Li2CuSb (F-43m, No. 216) (element: Sb) was studied in PBEsol, harmonic, where its upper bound over lower bound of the lowest phononic bandgap from DFT-PBEsol (taken as 1 without a gap) equals 1.55, its phonon zero-point energy (ZPE) with the PBEsol functional equals 39.3 meV atom⁻¹, its PBEsol vibrational entropy S_vib at 298 K equals 121.6 J/(mol K), its average Sb vibrational frequency (PBEsol) equals 114 1/cm, its mean force constant of Sb (PBEsol) equals 115 N/m and its 1D u_rms (Sb, 0 K, PBEsol) equals 0.0386 Å. BaMg2Sb2 (I4/mmm, No. 139) (element: Ba) was studied in PBEsol, harmonic, where its upper bound over lower bound of the lowest phononic bandgap from DFT-PBEsol (taken as 1 without a gap) equals 1.4, its phonon zero-point energy (ZPE) with the PBEsol functional equals 25.0 meV atom⁻¹, its PBEsol vibrational entropy S_vib at 298 K equals 207.0 J/(mol K), its constant-volume heat capacity at 298 K (PBEsol, harmonic approximation) equals 119.0 J/(mol K), its average Ba vibrational frequency (PBEsol) equals 57 1/cm and its 1D u_rms (Ba, 298 K, PBEsol) equals 0.148 Å.